L12 VPd₃, tin-on-palladium substitution, substitution level 1/24 | HSE03 (remark: not the ground state; doubtful) | total magnetization of the cell 15.93 Bohr magnetons
Ga6P5Sb (P3m1), Sn substituting for Ga (site 2 of 6), 1 in 24 | PBEsol (remark: doubtful) | total magnetization of the cell 0.489 Bohr magnetons | highest spin moment of any atom 0.033 Bohr magnetons
Sr₂H₂BrI (P4mm, #99), tellurium-on-iodine substitution, substitution level 1/8 | r²SCAN+D3(BJ) | total magnetization of the cell 1 Bohr magnetons | highest spin moment of any atom 0.579 Bohr magnetons
Ba₃CaFe₂O₉ (barium calcium iron oxide) (P3̄m1, #164), neutral iron monovacancy, calculated in a cell of 30 atoms | PBEsol | total magnetization of the cell 2 Bohr magnetons | highest spin moment of any atom 2.131 Bohr magnetons
In3GaP3As (Amm2), neutral P vacancy (next to 1 Ga and 3 In), 32-atom cell | r²SCAN+D3(BJ) (remark: doubtful) | total magnetization of the cell 0.333 Bohr magnetons | highest spin moment of any atom 0.038 Bohr magnetons
Ra₂MgSb₂ (radium magnesium antimonide) (Ibam, #72), neutral antimony self-interstitial, calculated in a cell of 30 atoms | TPSS (remark: doubtful: the moment doesn't fit the electron count, so bands are partly filled on this k-mesh) | total magnetization of the cell 0.833 Bohr magnetons | highest spin moment of any atom 0.143 Bohr magnetons
InGa₇P₇As (Cm, #8), neutral arsenic self-interstitial, calculated in a cell of 32 atoms | r²SCAN+rVV10 | total magnetization of the cell 1 Bohr magnetons | highest spin moment of any atom 0.140 Bohr magnetons
Hf₂TiInN (hafnium titanium indium nitride) (P4/mmm, #123), neutral indium-on-titanium antisite defect, calculated in a cell of 30 atoms | r²SCANh (remark: doubtful) | total magnetization of the cell 3 Bohr magnetons | highest spin moment of any atom 0.527 Bohr magnetons
Cr₄VTe₈ (chromium vanadium telluride) (P3̄m1, #164), arsenic-on-tellurium substitution (4-fold site), substitution level 1/16 | HSE12s | total magnetization of the cell 26.42 Bohr magnetons | highest spin moment of any atom 3.497 Bohr magnetons
lithium hexafluorostannate (Li₂SnF₆) (P4₂/mnm, #136), neutral lithium-on-tin antisite defect, calculated in a cell of 36 atoms | PBEsol | total magnetization of the cell 3 Bohr magnetons | highest spin moment of any atom 0.494 Bohr magnetons
ZrTiSnS₆ (zirconium titanium tin sulfide) (P3m1, #156), neutral titanium monovacancy, calculated in a cell of 36 atoms | r²SCAN+D3(BJ) (remark: doubtful: the moment doesn't fit the electron count, so bands are partly filled on this k-mesh) | total magnetization of the cell 0.667 Bohr magnetons | highest spin moment of any atom 0.125 Bohr magnetons
AcZn₂VN₄ (actinium zinc vanadium nitride) (I4̄2m, #121), neutral zinc-on-nitrogen antisite defect, calculated in a cell of 32 atoms | r²SCAN+rVV10 | total magnetization of the cell 1 Bohr magnetons | highest spin moment of any atom 0.546 Bohr magnetons